Simulation summary

Compound & Symmetry & Case & lab value & Theory & Result \\
\hline
Li4AlGa3O8 & P1 & +2.4% biaxial strain in the (001) plane, other dimensions held & - & r2SCAN & average nearest-neighbor distance ⟨d$_{NN}$⟩ 1.870 Å; d$_{min}$(Al–first shell) 1.779 Å; maximum first-shell bond length around aluminum 1.786 Å \\
MgGeN2 & P3m1 & +3% biaxial strain in the (0001) plane, other dimensions held & - & PBEsol & average nearest-neighbor distance ⟨d$_{NN}$⟩ 1.904 Å; d$_{min}$(Mg–first shell) 2.028 Å; maximum first-shell bond length around magnesium 2.184 Å \\
GaBP$_{2}$ & R3m, #160 & +1.8% [0001]/[1-100] shear strain & - & PBEsol & average nearest-neighbor distance ⟨d$_{NN}$⟩ 2.066 Å; d$_{min}$(Ga–first shell) 2.244 Å; maximum first-shell bond length around gallium 2.333 Å \\
TiTa$_{2}$C$_{3}$ & P-3m1, #164 & constrained to the ZrTa$_{2}$C$_{3}$ lattice & - & PBEsol & average nearest-neighbor distance ⟨d$_{NN}$⟩ 2.249 Å; mean distance between the titanium site and the 6 closest atoms 2.249 Å \\
chalcopyrite AgInS$_{2}$ (110) & - & 8.4 Å thick layer & - & PBE & average nearest-neighbor distance ⟨d$_{NN}$⟩ 2.462 Å; film thickness (nucleus to nucleus) 7.149 Å; shortest interatomic contact 2.387 Å \\
CsCl-type RuAl & - & -2.25% biaxial strain parallel to (111), zero out-of-plane strain & - & PBEsol & average nearest-neighbor distance ⟨d$_{NN}$⟩ 2.526 Å; d$_{min}$(Al–first shell) 2.526 Å; maximum first-shell bond length around aluminum 2.577 Å \\
CuP$_{2}$ (001) & P2$_{1}$/c, #14 & 3.4 Å thick layer & - & PBEsol & average nearest-neighbor distance ⟨d$_{NN}$⟩ 2.168 Å; film thickness (nucleus to nucleus) 2.371 Å; shortest interatomic contact 2.117 Å \\
TiAlN$_{2}$ & I-42d, #122 & constrained to the GaAlN$_{2}$ lattice & - & PBEsol & average nearest-neighbor distance ⟨d$_{NN}$⟩ 1.903 Å; mean distance between the titanium site and the 4 closest atoms 1.960 Å \\
bromellite (BeO) & - & (10-10) face, 11.7 Å thick layer & - & PBEsol & average nearest-neighbor distance ⟨d$_{NN}$⟩ 1.598 Å; film thickness (nucleus to nucleus) 10.04 Å; shortest interatomic contact 1.501 Å \\
211 MAX phase Nb$_{2}$AlC & - & constrained to the Nb$_{2}$GaC lattice & - & PBEsol & average nearest-neighbor distance ⟨d$_{NN}$⟩ 2.329 Å; mean distance between the aluminum site and the 12 closest atoms 2.965 Å \\
BiPd (11-20) & P6$_{3}$/mmc, #194 & 4.3 Å thick layer & - & PBE & average nearest-neighbor distance ⟨d$_{NN}$⟩ 2.713 Å; film thickness (nucleus to nucleus) 2.678 Å; shortest interatomic contact 2.713 Å \\
LaRh$_{2}$Si$_{2}$ & I4/mmm, #139 & constrained to the LaCu$_{2}$Si$_{2}$ lattice & - & PBEsol & average nearest-neighbor distance ⟨d$_{NN}$⟩ 2.543 Å; mean distance between the rhodium site and the 4 closest atoms 2.390 Å \\
hexagonal NbB$_{2}$ & - & +1% axial strain along [0001] at fixed cross-section & - & PBEsol & average nearest-neighbor distance ⟨d$_{NN}$⟩ 2.004 Å; d$_{min}$(Nb–first shell) 2.440 Å; maximum first-shell bond length around niobium 2.440 Å \\
Ta$_{6}$GeSi & Pm-3, #200 & +2% biaxial strain parallel to (001), zero out-of-plane strain & - & r2SCAN & average nearest-neighbor distance ⟨d$_{NN}$⟩ 2.653 Å; d$_{min}$(Ge–first shell) 2.887 Å; maximum first-shell bond length around germanium 2.924 Å \\
BiSbI$_{6}$ & - & two-dimensional crystal & - & PBE & average nearest-neighbor distance ⟨d$_{NN}$⟩ 3.067 Å; thickness d from the bottommost to the topmost atom 3.609 Å; a 7.747 Å; average distance from Bi to its 6 nearest neighbors 3.118 Å; average distance from Sb to its 6 nearest neighbors 3.060 Å \\
cubic SrF$_{2}$ & - & - & a = 5.8 Å (fluorite type) & PBEsol & average nearest-neighbor distance ⟨d$_{NN}$⟩ 2.497 Å; a 5.768 Å; mean distance between the strontium site and the 8 closest atoms 2.497 Å \\
AlFeCo2 & P4/mmm & on the lattice of BeFeCo2 & - & PBEsol & average nearest-neighbor distance ⟨d$_{NN}$⟩ 2.332 Å; mean distance between the aluminum site and the 8 closest atoms 2.332 Å \\
cassiterite (SnO$_{2}$) & - & (001) face, 4.8 Å thick layer & - & PBEsol & average nearest-neighbor distance ⟨d$_{NN}$⟩ 1.971 Å; film thickness (nucleus to nucleus) 3.403 Å; shortest interatomic contact 1.957 Å \\
Hf4PtCd & C2/m & (100) surface, 16.9 Å film & - & PBEsol & average nearest-neighbor distance ⟨d$_{NN}$⟩ 2.868 Å; film thickness (nucleus to nucleus) 14.79 Å; shortest interatomic contact 2.749 Å \\
Y$_{2}$C & R-3m, #166 & +3% axial strain along [0001] at fixed cross-section & - & PBEsol & average nearest-neighbor distance ⟨d$_{NN}$⟩ 2.457 Å; d$_{min}$(C–first shell) 2.457 Å; maximum first-shell bond length around carbon 2.457 Å \\
TaNbC & - & (11-20) film, about 9 Å thick, with V for the outermost Ta & - & PBEsol & average nearest-neighbor distance ⟨d$_{NN}$⟩ 2.090 Å; thickness d from the bottommost to the topmost atom 7.619 Å; distance from a substituted site to the nearest host atom in the film 1.974 Å \\
InAlO$_{3}$ (100) & C2/m, #12 & 6.3 Å thick layer & - & PBEsol & average nearest-neighbor distance ⟨d$_{NN}$⟩ 1.860 Å; film thickness (nucleus to nucleus) 4.176 Å; shortest interatomic contact 1.786 Å \\
Ta$_{3}$WN$_{4}$ (100) & Imm2, #44 & 7.3 Å thick layer & - & r2SCAN & average nearest-neighbor distance ⟨d$_{NN}$⟩ 2.128 Å; film thickness (nucleus to nucleus) 5.728 Å; shortest interatomic contact 2.039 Å \\
NbVN$_{2}$ (11-20) & P3m1, #156 & 7.8 Å thick layer & - & PBE & average nearest-neighbor distance ⟨d$_{NN}$⟩ 1.910 Å; film thickness (nucleus to nucleus) 6.535 Å; shortest interatomic contact 1.830 Å \\